Computed values

Within PBE, ordered Ga₀.₅Al₀.₅Sb₀.₇₅As₀.₂₅ (space group R3m) is found to have a volume of the unit cell (hexagonal axes) of 683.7 Å³ and a number of atoms in the cell of 24.